First-principles data

## SrMg2PtPb [I4mm, #107]
MACE-MPA-0 (machine-learned potential) results
remark: doubtful: it relaxed to a cell whose proportions differ from the given one's by over 8%
lowest optical-branch frequency at the BZ center (negative for an imaginary mode): 58.44 cm^-1

## PdSbAs [Pmn21], +1.6% biaxial strain in the (001) plane, other dimensions held
DFT-PBEsol results
lowest optical-branch frequency at the BZ center (negative for an imaginary mode): 77.82 cm^-1

## cubic AlP, -1.5% biaxial strain parallel to (111)
DFT-r2SCAN results
lowest optical-branch frequency at the BZ center (negative for an imaginary mode): 447.7 cm^-1
average electronic part of the relative permittivity: 7.317
orientation-averaged phonon thermal conductivity at room temperature: 108.5 W m-1 K-1
κL perpendicular to c at room temperature: 108.2 W m-1 K-1
phonon thermal conductivity along the c-axis at room temperature: 109.0 W m-1 K-1
κl,avg (300 K, no isotope scattering): 108.5 W m-1 K-1
measured: unstrained AlP (F-43m): thermal conductivity 0.9 W/(cm K) (300 K); unstrained AlP (zinc-blende, F-43m): electronic permittivity 7.5; unstrained AlP (zincblende, F-43m): thermal conductivity 90 W/(m K) (298 K)

## HfPt [P4/nmm, #129]
DFT-r2SCAN results
lowest optical-branch frequency at the BZ center (negative for an imaginary mode): 63.83 cm^-1

## Mg2Pd3Sn [P-3m1, #164]
DFT-PBEsol results
lowest optical-branch frequency at the BZ center (negative for an imaginary mode): 84.60 cm^-1
basal-plane ρe-ph at room temperature: 8.806 μΩ-cm
phonon-limited resistivity along the c axis at room temperature: 8.330 μΩ-cm
e-ph coupling constant: 0.333
electronic MFP λe (T = 300 K): 13.04 nm

## YAg2Al2 [I4/mmm]
GAM results
remark: doubtful: it relaxed to a cell whose proportions differ from the given one's by over 8%
lowest optical-branch frequency at the BZ center (negative for an imaginary mode): 91.08 cm^-1

## Ca2CdSeO6 [R-3, #148]
DFT-HSE06 results
lowest optical-branch frequency at the BZ center (negative for an imaginary mode): 128.2 cm^-1

## SnSi2Ge3 [Cm, #8], +2% biaxial strain in (001), no Poisson relaxation
PET-OMAD-S (machine-learned potential) results
lowest optical-branch frequency at the BZ center (negative for an imaginary mode): 66.94 cm^-1

## Rh7In [Fm-3m, #225]
HSEsol results
lowest optical-branch frequency at the BZ center (negative for an imaginary mode): 105.4 cm^-1

## Mg4Sc5Al [P4/mmm, #123]
MACE-MPA-0 (machine-learned potential) results
lowest optical-branch frequency at the BZ center (negative for an imaginary mode): 79.67 cm^-1

## Ag2Zn3 [R-3m, #166]
DFT-PBEsol results
lowest optical-branch frequency at the BZ center (negative for an imaginary mode): 92.24 cm^-1

## NaPSe3 [C2/m, #12]
SevenNet-l3i5+D3(BJ) (machine-learned potential) results
remark: doubtful: it relaxed to a cell whose proportions differ from the given one's by over 8%
lowest optical-branch frequency at the BZ center (negative for an imaginary mode): 16.03 cm^-1